Simulation summary

crystal  symmetry  system  lab value  functional  remark  result
Ti5Mo3  Im-3m  -  -  LDA  -  K0 179 GPa
RbCu₂Br₂Cl  Cmcm  -  -  HSE  -  theoretical band-gap energy 3.5 eV
Na₂Mn₂S₃ (sodium manganese sulfide)  C2/c  -  -  r2SCAN and HSE06  -  maximum polar-mode LO frequency ωLO 356 cm⁻¹
La4Cu6MnS10  P-1  at 300 K  -  r²SCAN  -  κL,a 0.77 W m-1 K-1; b-direction phonon thermal conductivity kph 0.90 W m-1 K-1; κL,c 0.85 W m-1 K-1
CaAgAsO4  Cmcm  holes  -  r2SCAN + SOC  -  thermopower S with 1e+18 carriers/cm³ at 300 K 685 μV K⁻¹; thermopower S with 1e+19 carriers/cm³ at 300 K 487 μV K⁻¹; thermopower S with 1e+20 carriers/cm³ at 300 K 293 μV K⁻¹; thermopower S with 1e+21 carriers/cm³ at 300 K 127 μV K⁻¹
intermetallic Fe₃PtAl₄  P4/mmm  -  -  r²SCAN  -  d ln M/d ln V 2.20; bulk modulus under hydrostatic loading 138 GPa
YInPt₂O₇ (yttrium indium platinum oxide)  Imma  -  -  GGA-PBEsol  -  K0 211 GPa
FeCo₂Ge₂ (iron cobalt germanide)  Pmma  -  -  GGA-PBEsol  -  electrical resistivity at 300 K 30 μΩ cm
antiperovskite Co₄N  -  at 300 K  -  r²SCAN  metallic, and in good metals electrons carry most of the heat; the lattice part leaves out scattering by electrons, so may be too high  PBEsol Wiedemann-Franz electronic thermal conductivity κel at 300 K 16 W m-1 K-1; lattice heat conductivity 9.4 W m-1 K-1; monoisotopic lattice thermal conductivity 9.4 W m-1 K-1; lattice thermal conductivity at a grain size of 100 nm 8.0 W m-1 K-1; lattice heat diffusivity 2.7 mm²/s; CV per unit volume 3.44 MJ/(m³ K); specific-heat-weighted anharmonic phonon linewidth in percent of frequency 1.3
intermetallic Fe₅Co₂Ni  R3m  aluminum incorporated on the iron sublattice (site 2 of 5), 1 in 20  -  r²SCAN  -  energy of substitution -0.8 eV
LiAlH₄ (lithium aluminum hydride)  Pbcn  -  LiAlH4 (P21/c): formation enthalpy -116 kJ/mol  r²SCAN  -  E_form -0.2 eV per atom
GaRhO₃  R-3c  random solid solution  -  r²SCAN  -  mean atomic volume 10 Å^3/atom
intermetallic La₅AuIn₂  Pbam  -  -  r²SCAN  -  L* (CIELAB colour) 81; a* 0.00; CIELAB b* 5; C*ab 5
intermetallic NbZnGaAl  Pmmm  -  -  r²SCAN  -  K0 137 GPa
MgZnWO₄F₂  P2/c  -  -  r2SCANh  -  clamped-ion dielectric permittivity ε(∞) 3.55; lowest optical phonon frequency at Γ 41 cm⁻¹; highest optical phonon frequency for q → 0 including the nonanalytic term 936 cm⁻¹
ScMgZr₂O (scandium magnesium zirconium oxide)  P4/mmm  -  -  r²SCAN  -  L* (CIELAB colour) 76; a* 1; CIELAB b* 0.00; C*ab 1